Calculated properties

BeAs2 in #15, -1.6% biaxial strain in the (001) plane
functional: PBEsol+D3(BJ)
computed band gap: 0.20 eV

CuPdSe3 in P21/m
functional: r²SCAN
real relative permittivity (n² − k²) at 633 nm: -6.6
absorptive part ε2 of the complex permittivity for 633 nm light: 19

copper(111) on top of TiO2-terminated strontium titanate (001)
functional: r2SCAN+rVV10
remark: this method failed a lab check: a work of adhesion's change between two substrates
interfacial cleavage energy: 1.02 J/m²
work of adhesion Wad (at most 2γ_metal): 1.02 J/m²
equilibrium contact angle: 117 degrees

Mo3GaC2 in P63/mmc
functional: r²SCAN
cell volume per atom: 12.4 A^3/atom

Ga7CuBa2 in #99
functional: r²SCAN
plasma frequency: 4.62 eV
root-mean-square Fermi velocity: 7.18 ×10⁵ m/s
interconnect figure of merit ρλ: 17.5 ×10⁻¹⁶ Ω m²
minimum plasma energy ħω_p: 3.11 eV
maximum plasma energy ħω_p: 5.22 eV
resistivity–mean free path product along the best axis: 13.7 ×10⁻¹⁶ Ω m²

Rh2SbAs in #31
functional: r²SCAN
rhodium 4d density of states at the Fermi energy per eV per rhodium atom: 0.48
antimony 5s density of states at the Fermi energy per eV per antimony atom: 0.054
antimony 5p density of states at the Fermi energy per eV per antimony atom: 0.19
arsenic 4s density of states at the Fermi energy per eV per arsenic atom: 0.077
arsenic 4p density of states at the Fermi energy per eV per arsenic atom: 0.20

CaI2 in P-3m1, at 300 K
functional: r2SCAN+rVV10
third- to second-order force ratio F3/F2 in percent at classical thermal displacements: 25
four-phonon scattering as a percentage of all scattering of heat-carrying phonons: 17
percentage of κ_lat carried by phonon coherences: 2

BaSrAsI in R3m
functional: PBEsol
cell volume per atom: 37.5 A^3/atom

SrCa2F in Fd-3m
functional: r2SCAN+rVV10
wavelength of the dip in R(λ): 460 nm
dip reflectivity R_dip: 43 %

Ag2SrSiSe4 in #23
functional: r2SCAN+rVV10
elastic shear modulus: 17.1 GPa
Young's modulus (Y): 45.7 GPa
Poisson ratio (ν): 0.34
ρ: 5.47 g/cm3
bulk modulus under hydrostatic loading: 43.6 GPa
AU: 0.56

hexagonal diamond Si in #194, Cu_i
functional: DD-RSH-CAM
trap level Et − Ev (0/1+): 0.67 eV
trap depth Ec − Et (0/1+): 0.24 eV
observed: Si (Fd-3m): defect level below the conduction band 0.15 eV (for Cu, donor, interstitial Cu)

Ru2CaGe2 in #139
functional: r²SCAN
cell volume per atom: 18.0 A^3/atom

fluorite-type TbO2, 4f electrons in the valence
functional: LDA+U
spin contribution to the Tb magnetic moment: 6.38 Bohr magnetons
observed: ordered moment 6.25 μB (for Tb)

YGa2Al in Pnma
functional: r²SCAN
plasma frequency: 2.03 eV
root-mean-square Fermi velocity: 4.17 ×10⁵ m/s
interconnect figure of merit ρλ: 54.8 ×10⁻¹⁶ Ω m²
minimum plasma energy ħω_p: 1.68 eV
maximum plasma energy ħω_p: 2.39 eV
resistivity–mean free path product along the best axis: 46.1 ×10⁻¹⁶ Ω m²

Fm-3m CaF2(111) on C2/m Lu2Si2O7(110)
functional: r2SCAN+rVV10 with HSE06 band edges
valence band step from Lu2Si2O7 to CaF2: -2.19 eV
conduction band step from Lu2Si2O7 to CaF2: 0.578 eV

Ba2MgMo4P8O28 in #1
functional: r2SCAN+U
energy above hull (E_hull): 88 meV/atom
ρ: 3.81 g/cm3